With HSE06, we obtain for TiAsSe [C2/m] a unit cell volume (12 atoms) of 211.5 Å³. Calculations on dilithium tetrachlorozincate [Fd-3m] with r²SCAN+rVV10 yield a unit cell volume of 1076 Å³ and a number of atoms in the cell of 56. With rev-vdW-DF2, we obtain for SnSi4C3Ge2 [R3m] a unit cell volume (hexagonal axes, 30 atoms) of 449.6 Å³. Calculations on K2Cu2PaS4 [C2/m] with r²SCAN yield a unit cell volume (Z = 2) of 401.0 Å³. Calculations on MnCo₂Sn [P4/mmm] with GGA-PBEsol yield a unit cell volume (Z = 1) of 51.77 Å³. With r²SCAN+U, we obtain for Sr₂MnO₄ [I4/mmm] a unit cell volume of 179.3 Å³, a number of formula units Z of 2 and a volume per atom of 12.81 Å³. With GGA-PBEsol, we obtain for Ba₂Ag₂O₃ [C2/m] a unit cell volume of 308.8 Å³ and a number of formula units Z of 2. Calculations on LiCrSe2 [P-3m1] with r²SCAN yield a unit cell volume (4 atoms) of 73.84 Å³. Calculations on TaMoS₄ [P-6m2] with PBE+D3(BJ) yield a unit cell volume of 108.4 Å³ and a number of formula units Z of 1. Calculations on Ni₅Pd₇ [C2/m] with r²SCAN yield a unit cell volume of 321.8 Å³ and a number of formula units Z of 2. Calculations on CoPt₂Ni₉ [P4/mmm] with GGA-PBEsol yield a unit cell volume of 134.9 Å³ and a number of formula units Z of 1. Calculations on LiO2Cl [P42/ncm] with BEEF-vdW (remark: doubtful: it relaxed to a cell whose proportions differ from the given one's by over 8%) yield a unit cell volume (Z = 4) of 250.6 Å³.